| formula | symmetry | method | remark | result |
|---|---|---|---|---|
| HgPb2SnS4 | Cmmm | PET-MAD-S 1.6 (machine-learned potential) | - | unit cell volume (16 atoms) 399.4 Å³ |
| Pt5Ge | P-1 | r2SCAN | - | volume of the unit cell (Z = 1) 92.46 Å³ |
| W3Mo | P2/m | rev-vdW-DF2 | - | volume of the conventional unit cell 63.47 Å³; number of formula units Z 1 |
| P-AuBr | - | MACE-MPA-0+D3(BJ) (machine-learned potential) | - | cell volume (8 atoms) 219.6 Å³ |
| corundum-type Ga2O3 | - | PBE0 | - | conventional cell volume (hexagonal axes) 288.6 Å³; number of atoms in the cell 30 |
| CeCuBi | F-43m | r2SCAN | - | volume of the unit cell (Z = 4) 303.6 Å³; volume per atom 25.30 Å³ |
| Mg2CdO3 | Immm | PBE | - | unit cell volume 133.1 Å³; number of atoms in the cell 12 |
| HfSnS4 | P3m1 | LDA | - | unit cell volume (6 atoms) 128.3 Å³; volume per atom 21.39 Å³ |
| LaSc3InN5 | P1 | r2SCAN | - | cell volume (Z = 8) 1098 Å³ |
| TiPdSn | P63/mmc | PBEsol | - | unit cell volume 102.6 Å³; number of formula units Z 2; volume per atom 17.10 Å³ |
| perovskite InCrO3 | - | HSE06 | not the ground state | unit cell volume (Z = 4) 208.8 Å³; volume per atom 10.44 Å³ |
| KLaPbF6 | P3 | r²SCANh | - | volume of the unit cell (9 atoms) 139.2 Å³ |